Computed values

formula  space group  theory  result
PdCu2  I4/mmm  CHGNet 0.3.0 (machine-learned potential)  volume of the conventional unit cell 78.35 Å³; number of formula units Z 2
PrBi₃Se₆  P2₁/m, No. 11  r²SCAN+rVV10  cell volume V (20 atoms) 561.8 Å³
pyrite palladium diselenide  -  DFT-PBEsol  cell volume 233.2 Å³; number of atoms in the cell 12
CoFeSc₂AlO₇  P6₃mc, No. 186  r²SCAN+U  unit cell volume (24 atoms) 265.0 Å³
YZr₂InN  P4/mmm, No. 123  DFT-r2SCAN  conventional cell volume 97.60 Å³; number of formula units Z 1
Li₂FeO₂  P3̄m1, No. 164  CHGNet 0.3.0 (machine-learned potential)  unit cell volume 46.09 Å³; number of formula units Z 1
OsNb4N3H2  P-6m2  DFT-r2SCAN  unit cell volume 100.5 Å³; number of atoms in the cell 10; volume per atom 10.05 Å³
MgGaAlS4  I-4  DFT-r2SCAN  unit cell volume (Z = 2) 310.1 Å³; volume per atom 22.15 Å³
selenium (Se)  Cmmm, No. 65  PET-OMat-S (machine-learned potential)  volume of the conventional unit cell (2 atoms) 45.57 Å³; volume per atom 22.79 Å³
rutile tin dioxide  P4₂/mnm, No. 136  DFT-PBEsol  volume of the unit cell 73.29 Å³; number of atoms in the cell 6
Mg₂SnN  R3̄m, No. 166  DFT-r2SCAN  conventional cell volume (hexagonal axes, 12 atoms) 202.2 Å³
Li₄V₂O₇  P1, No. 1  r²SCAN+U  unit-cell volume 150.8 Å³; number of atoms in the cell 13
RbLuSe₂  R3̄m, No. 166  r²SCAN+rVV10  unit cell volume (hexagonal axes, Z = 3) 346.4 Å³
Ca3InO  Pm-3m  DFT (LDA)  volume of the conventional unit cell (5 atoms) 107.9 Å³
glaserite-type Rb₃NaRu₂O₈  -  DFT-r2SCAN  conventional cell volume (14 atoms) 251.0 Å³; volume per atom 17.93 Å³
bismuth monotelluride (BiTe)  F4̄3m, No. 216  DFT-PBEsol  volume of the unit cell (Z = 4) 358.0 Å³